DFT results

formula  symmetry  theory  result
AsCa₂Rh₄Sb₃  No. 115  DFT-r2SCAN  magnitude of e²qQ/h at the As site 73.7 MHz; highest NQR transition frequency for As 36.9 MHz
C₁₀H₄Cl₄N₂O₂  No. 15  r²SCAN+rVV10  magnitude of e²qQ/h at the N site 3.93 MHz; highest NQR transition frequency for N 3.01 MHz
La3BiN  P63/mmc  r²SCAN+rVV10  magnitude of e²qQ/h at the Bi site 16.3 MHz; highest NQR transition frequency for Bi 2.71 MHz; electric field gradient V_zz at N -0.62 ×10²¹ V/m²; EFG asymmetry (N) 0.00; magnitude of e²qQ/h at the N site 0.305 MHz; highest NQR transition frequency for N 0.228 MHz
Ba₂Bi₃MgPd₄  No. 115  r²SCAN+rVV10  magnitude of e²qQ/h at the Mg site 6.05 MHz; highest NQR transition frequency for Mg 1.81 MHz